DFT results

At the AM05 level, Mg4IBr7 (space group Cm) shows a cell volume of 673.5 Å³, a number of formula units Z of 2 and a volume per atom of 28.06 Å³. According to r2SCAN, PrSeF (space group P4/nmm) has a cell volume of 119.8 Å³, a number of atoms in the cell of 6 and a volume per atom of 19.97 Å³. According to MS1, orthorhombic KCd2InTe2Se2 (space group Fmm2, #42) has a cell volume of 1116 Å³ and a number of atoms in the cell of 32. According to PBEsol, hexagonal tungsten molybdenum nitride (W2MoN3) (space group P-6m2, #187) has a cell volume (6 atoms) of 60.37 Å³. According to PET-MAD-S 1.6 (machine-learned potential), rhombohedral rubidium lithium phosphide (RbLi2P) (space group R-3m, #166) has a cell volume (hexagonal axes) of 283.9 Å³, a number of formula units Z of 3 and a volume per atom of 23.66 Å³. According to r2SCAN+rVV10, monoclinic MgAsSe3 (space group C2/m, #12) has a cell volume of 503.2 Å³ and a number of atoms in the cell of 20. At the PBEsol level, In2BAs3 (space group Imm2) shows a cell volume (12 atoms) of 269.3 Å³. According to r2SCAN, monoclinic Ca4HfGeO8 (space group P21/m, #11) has a cell volume of 364.3 Å³ and a number of atoms in the cell of 28. At the r2SCAN level, Cu2ScAlO4 (space group C2/m) shows a cell volume (16 atoms) of 182.0 Å³. At the r2SCAN+rVV10 level, trigonal SrBr2·6H2O (space group P321, #150) shows a cell volume (21 atoms) of 233.9 Å³. According to HSE06, orthorhombic calcium lanthanum copper silicide (CaLaCu2Si4) (space group Amm2, #38) has a cell volume of 292.0 Å³, a number of atoms in the cell of 16 and a volume per atom of 18.25 Å³. At the PBEsol level, orthorhombic Mg-Sc-Zn compound MgScZn3 (space group Cmcm, #63) shows a cell volume of 340.4 Å³ and a number of formula units Z of 4. According to PET-OMat-S (machine-learned potential), RuRhInSn (space group F-43m) has a cell volume of 271.8 Å³ and a number of atoms in the cell of 16. According to SevenNet-l3i5 (machine-learned potential), orthorhombic tantalum vanadium carbide (Ta3VC4) (space group Cmmm, #65) has a cell volume of 172.7 Å³ and a number of formula units Z of 2. At the r2SCAN level, rhombohedral Ta-Mn-Al compound Ta4MnAl7 (space group R-3m, #166) shows a cell volume (hexagonal axes, Z = 3) of 549.7 Å³. At the vdW-DF3-opt2 level, cubic W-Al compound WAl3 (space group Pm-3m, #221) shows a cell volume of 61.09 Å³, a number of atoms in the cell of 4 and a volume per atom of 15.27 Å³. According to r2SCAN+D3(BJ), Bi2Te3-type In2Te3 (space group R-3m, #166) has a cell volume (hexagonal axes) of 462.7 Å³ and a number of atoms in the cell of 15. According to r2SCAN, monoclinic Ag-Ga compound Ag2Ga5 (space group C2/m, #12) has a cell volume (Z = 2) of 247.8 Å³. At the PBEsol level, Ca2In3As3 (space group P4mm) shows a cell volume of 184.6 Å³ and a number of formula units Z of 1. At the r2SCAN+rVV10 level, triclinic iridium tungsten telluride (Ir2WTe6) (space group P-1, #2) shows a cell volume (Z = 4) of 902.5 Å³ and a volume per atom of 25.07 Å³. At the optPBE-vdW level, tetragonal Na2TlPTe4 (space group I-42m, #121) shows a cell volume (Z = 2) of 569.1 Å³ and a volume per atom of 35.57 Å³. At the optPBE-vdW level, K2MgGeO4 (space group I-4) shows a cell volume of 255.0 Å³ and a number of formula units Z of 2. According to PBEsol, hexagonal ordered BaGe1.5Si0.5 (space group P-6m2, #187) has a cell volume of 159.4 Å³ and a number of atoms in the cell of 6. At the SevenNet-0 (machine-learned potential) level, InGaNSb (space group P3m1) (remark: doubtful: it relaxed to a cell whose proportions differ from the given one's by over 8%) shows a cell volume of 167.3 Å³ and a number of atoms in the cell of 8. At the r2SCAN+U level, cubic barium iron zirconium oxide (Ba4Fe3ZrO12) (space group Im-3, #204) shows a cell volume of 523.6 Å³ and a number of formula units Z of 2. According to PET-OMAD-S (machine-learned potential), tetragonal MgPb2S2Se (space group I4/mmm, #139) has a cell volume (12 atoms) of 288.7 Å³ and a volume per atom of 24.06 Å³. According to optB88-vdW, tetragonal Mg-Hf-Pd compound Mg2Hf2Pd (space group I4/mmm, #139) has a cell volume (10 atoms) of 202.8 Å³. According to r2SCAN+rVV10, monoclinic CoSbS4 (space group C2/m, #12) has a cell volume of 236.1 Å³, a number of atoms in the cell of 12 and a volume per atom of 19.68 Å³. At the PET-MAD-S 1.6+D3(BJ) (machine-learned potential) level, orthorhombic hafnium tin oxide (HfSnO4) (space group Cmmm, #65) shows a cell volume of 147.0 Å³, a number of atoms in the cell of 12 and a volume per atom of 12.25 Å³. According to r2SCAN, Na3SiHS3 (space group R3m) has a cell volume (hexagonal axes) of 519.1 Å³ and a number of formula units Z of 3. According to TPSS, hexagonal yttrium nickel arsenide (YNiAs) (space group P63/mmc, #194) has a cell volume of 108.2 Å³ and a number of formula units Z of 2. According to BEEF-vdW, CO2 (space group Cmce) has a cell volume of 192.7 Å³ and a number of formula units Z of 4.